First-principles data

Within r2SCAN, PdMg<sub>2</sub>Sr (Cmcm) is found to have a reflectance (450 nm) of 49 %, a reflectance (550 nm) of 66 %, a reflectance (633 nm) of 73 % and a reflectance (650 nm) of 74 %. Rh<sub>2</sub>NiMgN (P4/mmm) was studied in r2SCAN, where its reflectance (450 nm) equals 42 %, its reflectance (550 nm) equals 57 %, its reflectance (633 nm) equals 62 % and its reflectance (650 nm) equals 62 %. Within r2SCAN, ZnBa<sub>2</sub>Si (P2<sub>1</sub>/m) is found to have a reflectance (450 nm) of 43 %, a reflectance (550 nm) of 39 %, a reflectance (633 nm) of 39 % and a reflectance (650 nm) of 40 %. La2Ag2In (P4/mbm) was studied in r2SCAN, where its reflectance (450 nm) equals 48 %, its reflectance (550 nm) equals 52 %, its reflectance (633 nm) equals 54 % and its reflectance (650 nm) equals 54 %. Ti4Fe2O (Fd-3m) was studied in r2SCAN, where its reflectance (450 nm) equals 52 %, its reflectance (550 nm) equals 51 %, its reflectance (633 nm) equals 52 % and its reflectance (650 nm) equals 54 %. Within r2SCAN, SrNi6Cu6 (Immm) is found to have a reflectance (450 nm) of 52 %, a reflectance (550 nm) of 55 %, a reflectance (633 nm) of 58 % and a reflectance (650 nm) of 59 %. GaNiZr (P-62m) was studied in r2SCAN, where its reflectance (450 nm) equals 53 %, its reflectance (550 nm) equals 55 %, its reflectance (633 nm) equals 57 % and its reflectance (650 nm) equals 57 %. Within r2SCAN, AuTa<sub>2</sub> (Fmmm) is found to have a reflectance (450 nm) of 51 %, a reflectance (550 nm) of 55 %, a reflectance (633 nm) of 58 % and a reflectance (650 nm) of 59 %. BiAu<sub>4</sub>Y (F-43m) was studied in r2SCAN, where its reflectance (450 nm) equals 54 %, its reflectance (550 nm) equals 61 %, its reflectance (633 nm) equals 61 % and its reflectance (650 nm) equals 60 %. Within r2SCAN, Cu<sub>2</sub>Pd<sub>3</sub>Mg<sub>2</sub> (C2/m) is found to have a reflectance (450 nm) of 54 %, a reflectance (550 nm) of 59 %, a reflectance (633 nm) of 60 % and a reflectance (650 nm) of 61 %. Within r2SCAN, Sn<sub>2</sub>La (Cmmm) is found to have a reflectance (450 nm) of 53 %, a reflectance (550 nm) of 52 %, a reflectance (633 nm) of 56 % and a reflectance (650 nm) of 56 %. Zr<sub>2</sub>Sb (P-62m) was studied in r2SCAN, where its reflectance (450 nm) equals 37 %, its reflectance (550 nm) equals 52 %, its reflectance (633 nm) equals 64 % and its reflectance (650 nm) equals 64 %. Within r2SCAN, Sn<sub>2</sub>Mg<sub>3</sub>La (C2/m) is found to have a reflectance (450 nm) of 59 %, a reflectance (550 nm) of 55 %, a reflectance (633 nm) of 53 % and a reflectance (650 nm) of 53 %. Within r2SCAN, Zr<sub>5</sub>La (P-6m2) is found to have a reflectance (450 nm) of 61 %, a reflectance (550 nm) of 64 %, a reflectance (633 nm) of 66 % and a reflectance (650 nm) of 66 %. Within r2SCAN, Al<sub>2</sub>Ag<sub>2</sub>Sr (P4/nmm) is found to have a reflectance (450 nm) of 64 %, a reflectance (550 nm) of 71 %, a reflectance (633 nm) of 74 % and a reflectance (650 nm) of 73 %. Within r2SCAN, GaCuMg<sub>4</sub> (C2/c) is found to have a reflectance (450 nm) of 79 %, a reflectance (550 nm) of 79 %, a reflectance (633 nm) of 77 % and a reflectance (650 nm) of 77 %. CoRh3 (Pm-3m) was studied in r2SCAN, where its reflectance (450 nm) equals 74 %, its reflectance (550 nm) equals 74 %, its reflectance (633 nm) equals 76 % and its reflectance (650 nm) equals 77 %. Within r2SCAN, Pd<sub>5</sub>IrTi<sub>2</sub> (Pbam) is found to have a reflectance (450 nm) of 63 %, a reflectance (550 nm) of 65 %, a reflectance (633 nm) of 65 % and a reflectance (650 nm) of 65 %. Within r2SCAN, BaAuSn2Ge (I4mm) is found to have a reflectance (450 nm) of 58 %, a reflectance (550 nm) of 60 %, a reflectance (633 nm) of 58 % and a reflectance (650 nm) of 57 %. Within r2SCAN, 1H-AlCaSi is found to have a reflectance (450 nm) of 42 %, a reflectance (550 nm) of 42 %, a reflectance (633 nm) of 32 % and a reflectance (650 nm) of 30 %. Within r2SCAN, PdNi<sub>3</sub>Y<sub>4</sub> (Pm) is found to have a reflectance (450 nm) of 55 %, a reflectance (550 nm) of 56 %, a reflectance (633 nm) of 57 % and a reflectance (650 nm) of 57 %. Within r2SCAN, ordered Ga<sub>0.75</sub>Al<sub>0.25</sub> (I4/mmm) is found to have a reflectance (450 nm) of 94 %, a reflectance (550 nm) of 94 %, a reflectance (633 nm) of 94 % and a reflectance (650 nm) of 94 %. Rh<sub>5</sub>Hf<sub>2</sub>Ge (Pbam) was studied in r2SCAN, where its reflectance (450 nm) equals 53 %, its reflectance (550 nm) equals 54 %, its reflectance (633 nm) equals 53 % and its reflectance (650 nm) equals 53 %. Ti3CTe3 (P21/m) was studied in r2SCAN, where its reflectance (450 nm) equals 39 %, its reflectance (550 nm) equals 38 %, its reflectance (633 nm) equals 43 % and its reflectance (650 nm) equals 44 %. Within r2SCAN, W2Rh3Pt3 (Pm) is found to have a reflectance (450 nm) of 64 %, a reflectance (550 nm) of 60 %, a reflectance (633 nm) of 60 % and a reflectance (650 nm) of 60 %. Hf<sub>3</sub>CeN<sub>4</sub> (R-3m) was studied in r2SCAN, where its reflectance (450 nm) equals 54 %, its reflectance (550 nm) equals 67 %, its reflectance (633 nm) equals 73 % and its reflectance (650 nm) equals 73 %. BiAgPd<sub>3</sub> (P2<sub>1</sub>/m) was studied in r2SCAN, where its reflectance (450 nm) equals 50 %, its reflectance (550 nm) equals 58 %, its reflectance (633 nm) equals 62 % and its reflectance (650 nm) equals 62 %. Within r2SCAN, AuV<sub>6</sub>As (Pm-3) is found to have a reflectance (450 nm) of 58 %, a reflectance (550 nm) of 61 %, a reflectance (633 nm) of 60 % and a reflectance (650 nm) of 60 %. Ir<sub>2</sub>Lu<sub>5</sub> (C2/c) was studied in r2SCAN, where its reflectance (450 nm) equals 44 %, its reflectance (550 nm) equals 45 %, its reflectance (633 nm) equals 48 % and its reflectance (650 nm) equals 49 %. Y<sub>4</sub>Sb<sub>2</sub>PTe (P2/m) was studied in r2SCAN+rVV10, where its reflectance (450 nm) equals 34 %, its reflectance (550 nm) equals 34 %, its reflectance (633 nm) equals 34 % and its reflectance (650 nm) equals 34 %. Pt<sub>4</sub>Rh<sub>4</sub>Cr (I4/mmm) was studied in r2SCAN, where its reflectance (450 nm) equals 70 %, its reflectance (550 nm) equals 72 %, its reflectance (633 nm) equals 74 % and its reflectance (650 nm) equals 74 %. ZnCuZr (Immm) was studied in r2SCAN, where its reflectance (450 nm) equals 55 %, its reflectance (550 nm) equals 68 %, its reflectance (633 nm) equals 66 % and its reflectance (650 nm) equals 65 %.